Computed values

## calcium hafnium oxide (Ca₂HfO₄) (I4/mmm, no. 139)
rSCAN results
harmonic mean of the directional hole effective masses: 1.403 mₑ

## BaMg₂As₂O₈ (R3̄, no. 148)
TASK results
harmonic mean of the directional hole effective masses: 2.146 mₑ

## KBaSeI (P4/mmm)
LDA results
remark: doubtful
harmonic mean of the directional hole effective masses: 0.461 mₑ

## C6H8Br4Hg2N2 (P-1)
r²SCAN+D3(BJ) results
harmonic mean of the directional hole effective masses: 1.214 mₑ
VRH shear modulus G: 5.02 GPa
aggregate Young's modulus Y (VRH): 13.16 GPa
Poisson's ratio (Voigt–Reuss–Hill average): 0.310

## LiAsO₂ (P2₁/m, no. 11)
LDA results
remark: doubtful: it relaxed to a cell whose proportions differ from the given one's by over 8%
harmonic mean of the directional hole effective masses: 1.504 mₑ

## KHSO₃ (P1̄, no. 2)
SCAN results
remark: doubtful
harmonic mean of the directional hole effective masses: 4.458 mₑ

## strontium gold oxide (SrAuO₂) (C2/m, no. 12), -1.5% uniaxial strain along [010]
MS-B86bl results
remark: doubtful
harmonic mean of the directional hole effective masses: 1.513 mₑ

## C8H8OS2 (P-1), +1.5% biaxial strain in the (001) plane, other dimensions held
r²SCAN+D3(BJ) results
remark: doubtful
harmonic mean of the directional hole effective masses: 4.496 mₑ

## C5H5NO3S (P21/c), at 6 GPa
PBEsol+D3 results
remark: doubtful
harmonic mean of the directional hole effective masses: 6.364 mₑ

## TaCoSi (F-43m)
r²SCAN results
remark: doubtful
harmonic mean of the directional hole effective masses: 1.161 mₑ

## RbCdCl₂Br (P4/mmm, no. 123), +2% uniaxial strain along [001], other dimensions held
EV93 results
remark: doubtful
harmonic mean of the directional hole effective masses: 0.670 mₑ

## Na₂TlPO₄ (I4̄2m, no. 121)
r²SCAN results
remark: doubtful
harmonic mean of the directional hole effective masses: 0.883 mₑ

## potassium lithium scandium bromide (K₂LiScBr₆) (P4/mbm, no. 127)
LDA results
harmonic mean of the directional hole effective masses: 0.948 mₑ
energy relative to the I4/m ordering: 49.03 meV/atom

## zirconium tin carbide (ZrSn₂C₃) (Imm2, no. 44)
TASK results
harmonic mean of the directional hole effective masses: 0.542 mₑ

## NaCdInS3 (Cm)
PBEsol results
remark: doubtful
harmonic mean of the directional hole effective masses: 1.419 mₑ

## Pb3Se2I2 (C2/m)
PBEsol results
harmonic mean of the directional hole effective masses: 0.374 mₑ